r2SCAN meta-GGA run on Ti-Pt-Au-Zn compound TiPtAuZn in F-43m, No. 216 finished: energy above the ground-state hull = 78 meV/atom, cohesive energy per atom = 4.40 eV atom⁻¹, DOS at the Fermi level = 0.66 per eV per atom, bare Sommerfeld coefficient = 6.20 mJ/(mol K²), mass per unit volume = 13.47 g/cm³, DFT+SOC formation energy = -0.584 eV atom⁻¹
r2SCAN meta-GGA run on BaGe2F6 in C2/c finished: CV,m at 50 K = 67.5 J/(mol K), CV,m at 100 K = 121.5 J/(mol K), CV,m at 200 K = 175.5 J/(mol K), CV,m at 298 K = 197.1 J/(mol K), CV,m at 600 K = 216.9 J/(mol K), CV,m at 1000 K = 221.4 J/(mol K)
r2SCAN meta-GGA run on Ag-Sn compound Ag3Sn in Pm-3m, No. 221 finished: energy above the ground-state hull = 43 meV/atom, cohesive energy per atom = 2.92 eV atom⁻¹, DOS at the Fermi level = 0.29 per eV per atom, bare Sommerfeld coefficient = 2.76 mJ/(mol K²), mass per unit volume = 9.73 g/cm³, DFT+SOC formation energy = 0.046 eV atom⁻¹ [experiment: Ag3Sn (Pmmn): density = 9.83 g/cm³ (aged filings), formation enthalpy = -16.8 kJ/mol (298 K)]
r²SCAN+rVV10 run on amorphous hafnium silicon oxide (Hf0.82Si0.18O2) (remark: a learned potential made the glass) finished: vibrational entropy S_vib at 300 K = 2.32 k_B per atom, zero point energy EZP = 74.1 meV/atom
PET-OMAD-S (machine-learned potential) run on Ti-Ru-Rh-Al compound TiRuRhAl in P4mm, No. 99 finished: entropy at 298.15 K = 103.52 J/(mol K)
r2SCAN meta-GGA run on lanthanum platinum germanide (LaPtGe2) in Cmcm, No. 63 finished: energy above the ground-state hull = 0.0 meV/atom, cohesive energy per atom = 5.35 eV atom⁻¹, DOS at the Fermi level = 0.33 per eV per atom, bare Sommerfeld coefficient = 3.16 mJ/(mol K²), mass per unit volume = 9.39 g/cm³, DFT+SOC formation energy = -1.005 eV atom⁻¹
PBEsol+DMFT run on La-Ni-Al compound LaNiAl in P4/nmm, No. 129 finished: linear specific heat coefficient γ = 4.821 mJ/(mol K²) [experiment: LaNiAl (phase not stated): Sommerfeld coefficient = 1.899 mJ/(mol K²) (heat capacity)]
r²SCAN+rVV10, harmonic, at constant volume run on Sr4BiNTe in I4mm finished: lattice specific heat at 298 K in the harmonic approximation (r2SCAN) = 165.9 J/(mol K)